DFT results

Calculations on the sodium aluminum germanide NaAlGe (space group F-43m, No. 216) with DFT-LDA yield a unit cell volume (12 atoms) of 243.7 Å³.
Calculations on α-AuTi with SCAN yield a unit cell volume of 66.01 Å³, a number of formula units Z of 2 and a volume per atom of 16.50 Å³.
With HSE, we obtain for YSi (yttrium monosilicide) (space group P2_1/m, No. 11) a unit cell volume of 86.17 Å³ and a number of formula units Z of 2.
Calculations on the Ti-Ag-Au compound Ti6Ag3Au5 (space group Amm2, No. 38) with GGA-PBEsol yield a unit cell volume (Z = 2) of 459.7 Å³ and a volume per atom of 16.42 Å³.
Calculations on BNi4Si3 (space group Pm, No. 6) with r²SCAN yield a unit cell volume (8 atoms) of 87.84 Å³ and a volume per atom of 10.98 Å³.
Calculations on the rhodium platinum germanide RhPtGe (space group F-43m, No. 216) with r²SCAN yield a unit cell volume (12 atoms) of 190.3 Å³.
Calculations on AgAuZn (space group P-6m2) with r²SCAN yield a unit cell volume (Z = 1) of 49.59 Å³.
With PET-OMAD-S+D3(BJ) (machine-learned potential), we obtain for Mg6S5Te (space group Cm, No. 8) a unit cell volume of 557.5 Å³ and a number of formula units Z of 2.
With HSE, we obtain for the cadmium zinc telluride Cd3ZnTe4 (space group Pmc2_1, No. 26) a unit cell volume of 539.0 Å³ and a number of formula units Z of 2.
With r²SCAN, we obtain for the potassium cobalt chloride KCoCl3 (space group P6_3/mmc, No. 194) a unit cell volume of 244.2 Å³ and a number of formula units Z of 2.
With r2SCAN+rVV10, we obtain for Mg2CrN3 (space group Cmc21) a unit cell volume (Z = 4) of 273.4 Å³.
With GGA-PBEsol, we obtain for the Pt-Cu compound PtCu5 (space group P-62m, No. 189) a unit cell volume of 72.38 Å³ and a number of formula units Z of 1.
With HSE, we obtain for the scandium indium selenide ScInSe3 (space group R3m, No. 160) a unit cell volume (hexagonal axes, Z = 3) of 416.2 Å³ and a volume per atom of 27.75 Å³.
With r²SCAN, we obtain for Y2CoPtAl4 (space group Amm2) a unit cell volume (16 atoms) of 296.0 Å³ and a volume per atom of 18.50 Å³.
With SevenNet-l3i5 (machine-learned potential), we obtain for SnGe4Si (space group C2) a unit cell volume (24 atoms) of 546.1 Å³.
With r2SCAN+D4, we obtain for monazite-type strontium chromate a unit cell volume (24 atoms) of 339.6 Å³.